LiSrP (R-3m) was studied in PBEsol, where its unit cell volume (hexagonal axes) equals 470.8 Å³ and its number of atoms in the cell equals 18.

Within r2SCAN, Hf4 Mn1 S8 (R$\bar{3}$m) is found to have a conventional cell volume (hexagonal axes) of 817.8 Å³ and a number of atoms in the cell of 39.

Within r2SCAN, Cu6 Hf1 Y2 (P6/mmm) is found to have a unit cell volume of 152.8 Å³, a number of formula units Z of 1 and a volume per atom of 16.98 Å³.

Co1 Ge1 Pt1 Si1 (Pmn2$_{1}$) was studied in LDA, where its cell volume V equals 108.9 Å³, its number of formula units Z equals 2 and its volume per atom equals 13.61 Å³.

GdMnO3 (Pnma) was studied in r2SCAN+U, where its unit cell volume equals 233.2 Å³ and its number of formula units Z equals 4.

Co1 Ti2 Zn1 (P4/mmm) was studied in PBEsol, where its conventional cell volume (4 atoms) equals 55.06 Å³.

Within LDA, Al3 As2 N1 (I$\bar{4}$m2) is found to have a conventional cell volume of 206.0 Å³, a number of atoms in the cell of 12 and a volume per atom of 17.17 Å³.

Ca8 Pt1 (Fm$\bar{3}$m) was studied in r2SCAN, where its volume of the unit cell equals 1423 Å³, its number of atoms in the cell equals 36 and its volume per atom equals 39.53 Å³.

Hf3ZrC2 (R-3m) was studied in r2SCAN, where its cell volume (hexagonal axes, 36 atoms) equals 596.5 Å³.

Be1 Se2 Zn1 (R3m) was studied in r2SCAN, where its cell volume (hexagonal axes, 12 atoms) equals 239.7 Å³ and its volume per atom equals 19.97 Å³.

B2 Co1 Ni1 (Pmn2$_{1}$) was studied in PET-OMat-S (machine-learned potential), where its volume of the unit cell equals 63.06 Å³ and its number of atoms in the cell equals 8.

Within PBEsol, Al1 In1 N2 (C2/m) is found to have a cell volume V of 168.7 Å³, a number of formula units Z of 4 and a volume per atom of 10.54 Å³.

Within r2SCANh, Ba3 N1 Nb5 O14 (Cm) is found to have a unit-cell volume (92 atoms) of 1295 Å³.

Hg4 S2 Se1 Te1 (P$\bar{4}$m2) was studied in revTPSS, where its unit-cell volume (8 atoms) equals 236.6 Å³.

Within PBEsol, As2 Cs1 K5 (P3m1) is found to have a unit cell volume of 305.8 Å³ and a number of formula units Z of 1.

Within LDA, ordered W$_{0.5}$Mo$_{0.5}$Se$_{2}$ (P$\bar{6}$m2) is found to have a unit cell volume of 116.5 Å³, a number of atoms in the cell of 6 and a volume per atom of 19.42 Å³.

Al1 H5 Na2 (P4/mmm) was studied in N12, where its unit cell volume (Z = 1) equals 94.12 Å³.

Within TM, Al2 Mn1 (P6/mmm) (remark: not the ground state) is found to have a volume of the unit cell (3 atoms) of 40.25 Å³.

Within HSEsol, Br4 Cs2 I2 Pd1 (Cmmm) is found to have a volume of the unit cell of 1306 Å³, a number of atoms in the cell of 36 and a volume per atom of 36.27 Å³.

Al2 La1 O6 Y1 (P$\bar{3}$m1) was studied in PBEsol, where its unit-cell volume equals 125.0 Å³, its number of formula units Z equals 1 and its volume per atom equals 12.50 Å³.

Within SevenNet-0 (machine-learned potential), Au1 Mn4 Tb1 (F$\bar{4}$3m) (remark: not the ground state) is found to have a unit cell volume of 357.0 Å³ and a number of atoms in the cell of 24.

Cu1 H2 S4 (C2/m) was studied in r2SCAN+rVV10, where its volume of the unit cell (Z = 2) equals 229.9 Å³.

Within HSE06, C4 Nb1 Ta2 Ti1 (Pmm2) is found to have a volume of the unit cell of 86.24 Å³, a number of formula units Z of 1 and a volume per atom of 10.78 Å³.

Within r2SCAN, O4 Pb3 (Pbam) is found to have a unit cell volume (Z = 2) of 238.4 Å³.